Simulation summary

Ga$_{2}$Cu$_{2}$TeS$_{3}$ in No. 5 was studied in r2SCAN+SOC (remark: The undoped crystal's own electrons and holes change the coefficient by 10 μV/K or more up to 10¹⁸ per cm³ at 900 K, and the second set's often at heavier doping and lower temperature too. Those values hang on the gap, and on giving electrons and holes the same relaxation time. r2SCAN usually makes a gap too narrow. HSE06 gives these bands a gap of 1.74 eV), where its undoped Seebeck coefficient along the best-conducting direction at 600 K equals -442 μV K⁻¹, its undoped Seebeck coefficient along the best-conducting direction at 900 K equals -342 μV K⁻¹, its intrinsic Seebeck coefficient along the second most conductive axis at 600 K equals -556 μV K⁻¹, its intrinsic Seebeck coefficient along the second most conductive axis at 900 K equals -379 μV K⁻¹, its S (undoped, third-best conducting axis, 600 K) equals -636 μV K⁻¹ and its S (undoped, third-best conducting axis, 900 K) equals -402 μV K⁻¹.

Within r2SCAN+rVV10, YSi (111) [Cmcm] on top of AlN (10$\bar{1}$0) [P6$_{3}$mc] is found to have a minimum distance across the interface d$_{min}$ of 1.91 Å and an interface dipole Δ of -0.122 eV.

Within r²SCAN, La2RhPd3Sb4 in P-4m2 is found to have a R(450 nm) of 42 %, a R(550 nm) of 48 %, a R(633 nm) of 50 % and a R(650 nm) of 49 %.

Ti$_{2}$CaO$_{5}$ in No. 5 was studied in r²SCAN (remark: has imaginary modes; without LO-TO splitting), where its ω$_{max}$(Γ) equals 850 cm^-1.